Calculated properties

Crystal & Symmetry & Method & Result \\
\hline
Ba2MgMo4O10(SeO3)4 & P1 & r2SCAN+U & calculated smallest valence-to-conduction band separation at the same k-point 1.91 eV \\
Ba2V5O8(PO4)4 & Cm & DFT-HSE06 & calculated smallest valence-to-conduction band separation at the same k-point 1.71 eV \\
W$_{2}$Ba$_{6}$ON$_{6}$ & R$\bar{3}$, #148 & DFT-r2SCAN & calculated smallest valence-to-conduction band separation at the same k-point 1.26 eV; calculated SOC-corrected band gap 1.06 eV \\
C$_{7}$H$_{9}$NO$_{2}$S & P1, #1 & DFT-HSE06 & calculated smallest valence-to-conduction band separation at the same k-point 5.11 eV; calculated SOC-corrected band gap 5.10 eV \\
Ca7SeBr12 & R-3 & DFT-HSE06 & calculated smallest valence-to-conduction band separation at the same k-point 5.45 eV; calculated SOC-corrected band gap 5.22 eV; calculated spin-orbit-corrected direct band-gap energy 5.35 eV \\
V$_{2}$PdCa$_{2}$O$_{8}$ & P$\bar{1}$, #2 & DFT-r2SCAN & calculated smallest valence-to-conduction band separation at the same k-point 1.93 eV; calculated SOC-corrected band gap 1.89 eV \\
Cs2PdBr3F & Amm2 & DFT-HSE06 & calculated smallest valence-to-conduction band separation at the same k-point 2.81 eV; calculated SOC-corrected band gap 2.72 eV \\
Ca$_{6}$Se$_{5}$S & C2/m, #12 & DFT-HSE06 & calculated smallest valence-to-conduction band separation at the same k-point 3.73 eV; calculated SOC-corrected band gap 2.88 eV; calculated spin-orbit-corrected direct band-gap energy 3.62 eV \\